DFT results

[DFT-r2SCAN] CaMgS2 (space group Fd-3m): unit-cell volume (Z = 16) = 1296 Å³
[DFT-r2SCAN] TlAuNpS3 (space group Cmcm): cell volume V (24 atoms) = 613.0 Å³
[DFT (LDA)] TiFeNiAl (space group F-43m): cell volume V = 188.4 Å³, number of formula units Z = 4
[BEEF-vdW] YAgTeS (space group Cmm2): cell volume V = 416.9 Å³, number of atoms in the cell = 16
[DFT-HSE06] CrPdFe2Ni2 (space group Imm2) (remark: not the ground state): unit cell volume = 160.0 Å³, number of formula units Z = 2
[DFT-r2SCAN] AgCuAlInSe4 (space group I-4): unit-cell volume = 392.5 Å³, number of atoms in the cell = 16
[DFT-r2SCAN] La5Si3O13 (space group P63/m): cell volume V (Z = 2) = 598.5 Å³
[DFT-PBEsol] Ba2SrCaS4 (space group Cmmm): volume of the conventional unit cell (16 atoms) = 456.9 Å³